Simulation summary

1. KLiO (Cmce): DFT-HSE06 conventional cell volume (Z = 8) 353.5 Å³, volume per atom 14.73 Å³
2. Ti3Cu4Sn2 (P-62m): DFT-r2SCAN unit cell volume 142.7 Å³, number of formula units Z 1
3. Tl2PuTeSe4 (P2/m): r2SCAN+rVV10 volume of the conventional unit cell (Z = 1) 248.1 Å³, volume per atom 31.01 Å³
4. chalcopyrite As₂SiZn (I4̄2d): DFT (LDA) volume of the unit cell (Z = 4) 333.9 Å³
5. AsGa₃N₂ (P6₃mc): SevenNet-l3i5 (machine-learned potential) unit cell volume (12 atoms) 176.3 Å³
6. AgCuGeTe₄Zn (I4̄): DFT-r2SCAN cell volume V (16 atoms) 461.5 Å³
7. Cd₃Pb₂Se₅ (Imm2): DFT-HSE06 unit cell volume 655.8 Å³, number of formula units Z 2
8. NiAs-type PbPt: DFT (LDA) volume of the conventional unit cell 86.67 Å³, number of formula units Z 2
9. Mn₃Na₂O₇ (P1̄): r2SCAN+U conventional cell volume (Z = 2) 274.6 Å³, volume per atom 11.44 Å³
10. Mo₃N₄P (P6₃/mcm): r2SCAN+rVV10 unit cell volume (16 atoms) 172.5 Å³, volume per atom 10.78 Å³
11. CuF₄Mg (I4₁md): DFT-r2SCAN conventional cell volume (24 atoms) 263.8 Å³, volume per atom 10.99 Å³
12. Al₂Co₉Fe₆Y₂ (R3̄m): DFT-r2SCAN conventional cell volume (hexagonal axes) 759.2 Å³, number of atoms in the cell 57
13. ordered Hf₀.₅Zr₀.₅O₂ (I4₁/amd): SevenNet-0 (machine-learned potential) volume of the unit cell (24 atoms) 267.1 Å³
14. AgAu₂Li (P4/mmm): DFT-PBEsol conventional cell volume 63.32 Å³, number of formula units Z 1
15. C₃Tc₂Ti₂ (C2/m): DFT-r2SCAN volume of the unit cell (Z = 2) 156.9 Å³
16. ScHf2Sb (Cmcm): DFT-r2SCAN unit cell volume (16 atoms) 367.4 Å³
17. MoS₂SnTe₂ (Imm2): LAK unit-cell volume (24 atoms) 733.4 Å³
18. Ag3BiS2Te2 (C2): DFT-r2SCAN unit cell volume 465.7 Å³, number of atoms in the cell 16
19. Na2TaNbP4 (C2/m): PET-OMat-S (machine-learned potential) unit cell volume 311.4 Å³, number of atoms in the cell 16
20. Co₃FeNi₃ (Cm): MACE-MPA-0 (machine-learned potential) volume of the unit cell 155.1 Å³, number of atoms in the cell 14
21. FeGeRuZr (F4̄3m): vdW-DF-C09 volume of the unit cell (16 atoms) 229.5 Å³
22. černýite (CdCu₂S₄Sn): PET-OMAD-S (machine-learned potential) unit-cell volume (Z = 2) 331.0 Å³, volume per atom 20.69 Å³
23. BiCuLa₂S₅ (Ima2): DFT-HSE06 volume of the conventional unit cell (36 atoms) 784.5 Å³
24. C₆NbTa₂Ti₂V (Amm2): DFT-r2SCAN volume of the conventional unit cell 253.2 Å³, number of formula units Z 2
25. Ag₅Mo₂Rh (Amm2): DFT-r2SCAN cell volume 262.7 Å³, number of formula units Z 2
26. Cu₂InZr₂ (P4/mbm): DFT-r2SCAN cell volume (Z = 2) 179.6 Å³
27. RuCo4Al5 (P4/mmm): BEEF-vdW volume of the unit cell (Z = 1) 120.8 Å³
28. MoNbS₂Se₂ (P6̄m2): GFN1-xTB (tight binding) (remark: doubtful: it relaxed to a cell whose proportions differ from the given one's by over 8%) unit cell volume 212.3 Å³, number of atoms in the cell 12
29. Ta2Mo5Co (Pmmm): DFT-HSE06 volume of the conventional unit cell 124.5 Å³, number of formula units Z 1
30. BiF₆LiZn (P3): SCAN+rVV10 unit cell volume (Z = 1) 101.1 Å³, volume per atom 11.24 Å³
31. Ag₂AuRhS₄ (P2/m): DFT-HSE06 unit-cell volume (8 atoms) 160.6 Å³, volume per atom 20.07 Å³
32. WMoS3Se (P3m1): r2SCAN+D3(BJ) conventional cell volume 111.1 Å³, number of atoms in the cell 6, volume per atom 18.52 Å³